## NaLi5MgTe4 [Pmmn]
optB86b-vdW results
unit cell volume (22 atoms): 585.2 Å³

## La2Ni2SbAs [P-6m2, No. 187]
r²SCAN results
conventional cell volume (6 atoms): 133.4 Å³
volume per atom: 22.24 Å³

## HfPt5Al4 [P4/mmm, No. 123]
vdW-DF2 results
conventional cell volume (Z = 1): 165.3 Å³
volume per atom: 16.53 Å³

## lutetium orthoniobate (LuNbO4) [C2/m, No. 12]
PET-OMAD-S+D3(BJ) (machine-learned potential) results
cell volume: 350.2 Å³
number of formula units Z: 4
volume per atom: 14.59 Å³

## Li2Ba2AsBi [P-6m2, No. 187]
HSE06 results
cell volume (6 atoms): 180.7 Å³

## Ti2AsS2 [C2/m, No. 12]
r2SCAN+D3(BJ) results
cell volume V (Z = 2): 184.0 Å³

## Cu3AgPb2S4Se2 [P1, No. 1]
PBEsol results
unit cell volume: 270.3 Å³
number of formula units Z: 1
volume per atom: 22.52 Å³

## Pb2WO5 [C2/m, No. 12]
PBEsol results
cell volume: 557.1 Å³
number of formula units Z: 4

## NaLiMnS2 [Cm, No. 8]
PBEsol results
unit-cell volume: 180.8 Å³
number of formula units Z: 2

## Cs2PdHg [Fm-3m]
r²SCAN results
cell volume V: 633.3 Å³
number of atoms in the cell: 16

## Mg3ZnSe2S2 [Cm, No. 8]
PET-OMAD-S (machine-learned potential) results
cell volume: 374.1 Å³
number of formula units Z: 2

## W3Re [P4/mmm, No. 123]
r²SCAN results
unit cell volume: 62.66 Å³
number of atoms in the cell: 4
volume per atom: 15.66 Å³

## CoGa3 [Cmmm, No. 65]
r²SCAN results
volume of the unit cell (8 atoms): 124.6 Å³

## KCaAs [P63/mmc, No. 194]
optB86b-vdW results
cell volume (Z = 2): 158.7 Å³

## stannite CuZn2GaSe4 [I-42m]
HSE06 results
unit-cell volume (16 atoms): 362.6 Å³

## ZnSc2N2F2 [F-43m, No. 216]
PBE results
unit cell volume: 750.4 Å³
number of atoms in the cell: 56
volume per atom: 13.40 Å³

## BeHgZn3S3Te2 [Cm, No. 8]
PBEsol results
conventional cell volume: 446.0 Å³
number of atoms in the cell: 20

## CaY2F8 [Cm]
r²SCAN results
conventional cell volume (22 atoms): 282.5 Å³

## rocksalt indium(III) antimonide
PBE results
unit cell volume (Z = 4): 235.4 Å³

## Pb2TiO5 [Pc, No. 7]
r2SCAN+rVV10 results
volume of the conventional unit cell (80 atoms): 1052 Å³

## V4AuC2S [P-6m2, No. 187]
r2SCAN+D3(BJ) results
volume of the unit cell: 92.90 Å³
number of atoms in the cell: 8

## cubic trihafnium tetranitride [I-43d, No. 220]
SCAN results
volume of the conventional unit cell: 296.8 Å³
number of atoms in the cell: 28

## TaIrAs [Pnma, No. 62]
r²SCAN results
unit cell volume (Z = 4): 186.6 Å³
volume per atom: 15.55 Å³

## CdZnSe2 [P3m1, No. 156]
PBE results
unit cell volume: 105.9 Å³
number of atoms in the cell: 4
volume per atom: 26.48 Å³

## Sn4P3H [R-3m, No. 166]
r2SCAN+rVV10 results
volume of the unit cell (hexagonal axes): 480.7 Å³
number of formula units Z: 3
volume per atom: 20.03 Å³

## strontium carbonate (SrCO3) [Ama2, No. 40]
MACE-MPA-0 (machine-learned potential) results
volume of the conventional unit cell: 294.3 Å³
number of formula units Z: 4

## NaLi2VO4 [I-42m, No. 121]
r2SCAN+U results
volume of the unit cell (Z = 2): 180.3 Å³
volume per atom: 11.27 Å³

## titanium monoaluminide (TiAl) [P4/nmm, No. 129]
vdW-DF-cx results
volume of the conventional unit cell (4 atoms): 65.49 Å³

## Pd5Ge7 [I4mm, No. 107]
HSE03 results
unit cell volume: 416.1 Å³
number of atoms in the cell: 24

## InGa3AlP4Sb [Pm, No. 6]
MACE-MPA-0+D3(BJ) (machine-learned potential) results
cell volume V: 455.3 Å³
number of formula units Z: 2
volume per atom: 22.76 Å³

## V4ZnC3 [P63/mmc, No. 194]
MACE-MPA-0 (machine-learned potential) results
volume of the unit cell: 168.4 Å³
number of formula units Z: 2

## TiHfO4 [I41/a, No. 88]
SevenNet-0 (machine-learned potential) results
volume of the conventional unit cell (24 atoms): 257.7 Å³